{"compound": "HoMnPS", "space_group": "P-3m1", "method": "r²SCAN+rVV10", "volume of the unit cell (8 atoms) [Å³]": 173.2}
{"compound": "monoclinic K2LaBiTe4", "space_group": "P2/m, No. 10", "method": "PET-MAD-S 1.6 (machine-learned potential)", "volume of the unit cell (Z = 1) [Å³]": 303.8, "volume per atom [Å³]": 37.98}
{"compound": "BaPd2P2", "space_group": "P4/mmm", "method": "r²SCAN", "volume of the unit cell [Å³]": 105.3, "number of formula units Z": 1}
{"compound": "Mn3FeGe2", "space_group": "Amm2", "method": "r²SCAN", "unit cell volume [Å³]": 166.4, "number of atoms in the cell": 12}
{"compound": "cubic Mg2Cu", "space_group": "Fm-3m, No. 225", "method": "rVV10", "unit cell volume [Å³]": 247.5, "number of formula units Z": 4}
{"compound": "CsRbSnBrCl5", "space_group": "Imm2", "method": "r²SCAN", "conventional cell volume [Å³]": 569.7, "number of formula units Z": 2, "volume per atom [Å³]": 31.65}
{"compound": "monoclinic Fe2Co2Ni5Au3", "space_group": "Cm, No. 8", "method": "PET-OMat-S (machine-learned potential)", "unit cell volume (24 atoms) [Å³]": 307.8}
{"compound": "hexagonal HfPtAl", "space_group": "P63mc, No. 186", "method": "r²SCAN", "cell volume V (Z = 2) [Å³]": 105.6}
{"compound": "rhombohedral InGaTe2", "space_group": "R-3m, No. 166", "method": "PBE", "volume of the conventional unit cell (hexagonal axes) [Å³]": 348.4, "number of formula units Z": 3}
{"compound": "monoclinic SbTe5", "space_group": "P2/m, No. 10", "method": "r²SCAN+rVV10", "unit cell volume (6 atoms) [Å³]": 190.1, "volume per atom [Å³]": 31.68}
{"compound": "rhombohedral Na3InO2F2", "space_group": "R-3m, No. 166", "method": "r²SCAN", "volume of the conventional unit cell (hexagonal axes, 24 atoms) [Å³]": 293.5}
{"compound": "monoclinic SnZrSi2O7", "space_group": "C2, No. 5", "method": "MS-PBEl", "unit cell volume [Å³]": 288.1, "number of formula units Z": 2, "volume per atom [Å³]": 13.10}
{"compound": "tetragonal LiHg2GaS4", "space_group": "I-42m, No. 121", "method": "HSE06+D3", "unit cell volume [Å³]": 350.2, "number of formula units Z": 2, "volume per atom [Å³]": 21.89}
{"compound": "MgZn2O3", "space_group": "Immm", "method": "PBEsol", "conventional cell volume (12 atoms) [Å³]": 115.2, "volume per atom [Å³]": 9.598}
{"compound": "orthorhombic Pb3Hg3SeTe5", "space_group": "Pmm2, No. 25", "method": "PBEsol", "unit cell volume (Z = 1) [Å³]": 466.5}
{"compound": "tetragonal NaSbBr2F4", "space_group": "P42/m, No. 84", "method": "r²SCAN", "conventional cell volume (Z = 2) [Å³]": 345.3}